r2SCAN+rVV10 with HSE06 band edges predicts that β-silicon nitride-structured Si3N4 (10−10) with an Os (0001) overlayer has a Schottky barrier to the conduction band of 3.64 eV.
r2SCAN+rVV10 predicts that monoclinic Rb2CuTe2 (C2/m) has an imaginary part of the dielectric constant due to interband transitions at 3 eV of 0.31 and an imaginary part of the dielectric constant due to interband transitions at 5 eV of 4.9.
r2SCAN+rVV10 gives trigonal Cs3Bi2I3Cl6 (P-3m1) a mean atomic volume of 39.8 Å^3/atom.
DFT-r2SCAN gives orthorhombic Zn7O2(AsO6)(AsO4) (Imma) an average Bader charge of Zn of 1.37 e, an average Bader charge of As of 2.82 e and an average Bader charge of O of -1.27 e.
DFT-r2SCAN predicts that a (001) slab of monoclinic V5Te4 (C2/m) (outermost layer Te, subsurface V) has a V magnetic moment (topmost sites, within atomic spheres) of 2.29 Bohr magnetons.
DFT-r2SCAN gives monoclinic NaTlMg2Cl8 (P2/m) an electron band mass of 0.85 mₑ.
DFT-r2SCAN predicts that wadeite-type K2Si4O9 (absolute temperature 300 K) has a lattice heat conductivity of 4.7 W/(m·K), a monoisotopic lattice thermal conductivity of 4.7 W/(m·K), a polycrystalline lattice thermal conductivity (100 nm grain size) of 3.8 W/(m·K), a thermal diffusivity α (lattice only) of 2.1 mm²/s, a C_V/V of 2.23 MJ/(m³ K) and a heat-capacity-weighted phonon–phonon linewidth in per cent of frequency of 1.7.
r2SCAN+rVV10 predicts that Ba3Pt (Cmcm) has an electronic DOS at the Fermi energy of 0.61 per eV per atom.